Computed values

Q: What does r2SCAN+rVV10 shifted to the HSE06 gap give for GdAuS2 (R-3m)?
A: The energy at which direct absorption first reaches 1 per micrometre is 3.03 eV, the calculated energy difference ΔE (absorption onset minus band gap) is 0.28 eV, the energy at which direct absorption first reaches 10 per micrometre is 3.53 eV, the direct absorption coefficient at 589 nm is 0.00 per μm and the ideal solar cell efficiency for a 0.5 μm thick absorber with direct absorption only is 4.0 %.

Q: What does HSE06 give for LiN3 (C2/m)?
A: The calculated E_gap is 5.02 eV.

Task: estimate the r²SCAN result for orthorhombic Ti2ZnB2 (Cmmm, no. 65).
Answer: Drude plasma frequency 3.66 eV, v_F,rms 4.46 ×10⁵ m/s, ρλ 17.4 ×10⁻¹⁶ Ω m², lowest free-carrier plasma energy 3.28 eV, largest principal plasma frequency 3.90 eV and ρλ along the most favorable axis 15.3 ×10⁻¹⁶ Ω m²

Task: estimate the r²SCAN result for monoclinic RhP3O9 (Cc, no. 9).
Answer: incompressibility 74 GPa

Q: What does GGA-PBEsol give for cubic BaZrF6 (Fm-3m, no. 225)?
A: The Voigt–Reuss–Hill shear modulus is 14.91 GPa, the Hill Young's modulus E_H is 40.15 GPa, the elastic stiffness coefficient c11 is 112.4 GPa, the elastic stiffness coefficient c12 is 9.31 GPa and the elastic stiffness coefficient c44 is 4.22 GPa.

Q: What does r²SCAN give for monoclinic Li3Mg2IrO6 (C2/m, no. 12)?
A: The principal EFG component V_zz at the Mg site is 0.29 ×10²¹ V/m², the electric field gradient asymmetry η at the magnesium nucleus is 0.32, the Mg NQCC (absolute value) is 1.39 MHz and the position of the highest-frequency peak in the magnesium NQR spectrum is 0.408 MHz.

Task: estimate the HSE06 result for monoclinic Na2CePaTe4 (P2/m, no. 10).
Answer: calculated single-spin-channel band gap 2.09 eV

Task: estimate the r²SCAN result for Y(ClO4)3 (P63/m).
Answer: average phonon frequency of the Y atoms 157 cm-1, average phonon frequency of the Cl atoms 671 cm-1 and average phonon frequency of the O atoms 498 cm-1

Q: What does HSE06 + SOC give for holes in BaPbSi2O6 (Cmcm)?
A: The Seebeck coefficient at 900 K and a carrier concentration of 1e+18 cm⁻³ is 824 μV K⁻¹, the Seebeck coefficient at 900 K and a carrier concentration of 1e+19 cm⁻³ is 626 μV K⁻¹, the Seebeck coefficient at 900 K and a carrier concentration of 1e+20 cm⁻³ is 427 μV K⁻¹ and the Seebeck coefficient at 900 K and a carrier concentration of 1e+21 cm⁻³ is 228 μV K⁻¹.

Task: estimate the r²SCAN result for V6O13 (C2/m).
Answer: incompressibility 185 GPa

Q: What does r2SCAN with HSE06 band edges give for Li_Mg in orthorhombic Cs4Mg3H10 (Cmce, no. 64) (site 4a at 0 0 0)?
A: The ε(-1/+1) − E_v is 2.15 eV and the E_c − ε(-1/+1) is 2.12 eV.

Q: What does r²SCAN give for orthorhombic Fe2Co3Si (Cmmm, no. 65)?
A: The G is 118 GPa and the Young's modulus is 298 GPa.

Q: What does HSE06 give for monoclinic BaYAgTe3 (P2_1/m, no. 11)?
A: The calculated E_gap is 1.22 eV.

Q: What does r²SCAN give for hexagonal MgPdP (P-62m, no. 189)?
A: The average Bader volume of Mg is 5.7 Å3, the average Bader volume of Pd is 19.0 Å3 and the average Bader volume of P is 22.0 Å3.

Q: What does r²SCAN give for tetragonal TaO2 (I4_1/a, no. 88) (at 300 K)?
A: The κ_ph ∥ a is 5.4 W/(m K), the lattice contribution to the b-axis thermal conductivity is 5.4 W/(m K) and the c-axis lattice thermal conductivity is 6.9 W/(m K).

Task: estimate the HSE06 result for trigonal Ti3WAl2 (P-3m1, no. 164).
Answer: cell volume per atom 15.8 Å³ per atom